When Cu2Mg3P4Zn2 (space group #164) (-0.8% [11-20] uniaxial strain) is calculated with PET-MAD-S 1.6 (machine-learned potential), the energy relative to the unstrained cell is 0.394 meV/atom and the uniaxial stress, positive in tension is -1.006 GPa.

When Ag2GeHgS3Te (space group #8) (+1.5% isotropic strain within the (001) plane) is calculated with r2SCAN0, the energy relative to the unstrained cell is 1.822 meV/atom and the mean in-plane stress, positive in tension is 0.776 GPa.

When Si (space group Ia-3) (+3% uniaxial strain along [110]) is calculated with DFT-PBEsol, the energy relative to the unstrained cell is 7.550 meV/atom and the uniaxial stress, positive in tension is 4.373 GPa.

We ran DFT-PBEsol on scheelite-type strontium molybdate (space group #88) (+4.5% isotropic strain within the (100) plane) and found that its energy relative to the unstrained cell is 17.38 meV/atom and its mean in-plane stress, positive in tension is 4.089 GPa.

We ran MACE-MPA-0 (machine-learned potential) on MnO8V3Zn2 (space group #166) (+1.5% biaxial strain in (0001), no Poisson relaxation) and found that its energy relative to the unstrained cell is 5.308 meV/atom and its mean in-plane stress, positive in tension is 4.845 GPa.

When fluorite-type AuIn2 (+5.4% shear, axes [001] and [110]) is calculated with DFT-r2SCAN (remark: doubtful), the energy relative to the unstrained cell is 3.887 meV/atom.

We ran DFT-r2SCAN on In2Al5As4P3 (space group R3m) (+1% biaxial strain in the (0001) plane, other dimensions held) and found that its energy relative to the unstrained cell is 2.639 meV/atom and its mean in-plane stress, positive in tension is 1.774 GPa.

We ran DFT-r2SCAN on TiMnO3 (space group R3c) (-2.4% biaxial strain in the (0001) plane, other dimensions held) (remark: doubtful) and found that its energy relative to the unstrained cell is 19.21 meV/atom.

When AgInSn2 (space group #123) (+4.5% shear, axes [100] and [001]) is calculated with r2SCAN+SOC (remark: doubtful), the energy relative to the unstrained cell is 0.194 meV/atom.

We ran MACE-MPA-0 (machine-learned potential) on BCeIr3 (space group #221) (-0.8% isotropic strain within the (001) plane) and found that its energy relative to the unstrained cell is 2.227 meV/atom and its mean in-plane stress, positive in tension is -2.929 GPa.

When BiO4Rb2Sb (space group #5) (uniaxial ε_[100] = +3%, ε_⊥ = 0) is calculated with vdW-DF-cx (remark: doubtful: it relaxed to a cell whose proportions differ from the given one's by over 8%), the energy relative to the unstrained cell is 3.265 meV/atom and the uniaxial stress, positive in tension is 1.629 GPa.

We ran PBEsol+D3(BJ) on BaLi4Sb2 (space group R-3m) (+2.25% shear strain between [0001] and [11-20]) and found that its energy relative to the unstrained cell is 0.489 meV/atom and its shear stress is 0.440 GPa.

We ran MACE-MPA-0 (machine-learned potential) on ilmenite cadmium metastannate (+0.75% [11-20] uniaxial strain) and found that its energy relative to the unstrained cell is 0.372 meV/atom and its uniaxial stress, positive in tension is 1.184 GPa.

When rocksalt zirconium carbide (-1% [111] uniaxial strain) is calculated with CHGNet 0.3.0 (machine-learned potential), the energy relative to the unstrained cell is 1.237 meV/atom and the uniaxial stress, positive in tension is -2.757 GPa.

When GeMg6O8 (space group #225) (-1.5% isotropic strain within the (001) plane) is calculated with DFT-r2SCAN, the energy relative to the unstrained cell is 4.870 meV/atom and the mean in-plane stress, positive in tension is -5.134 GPa.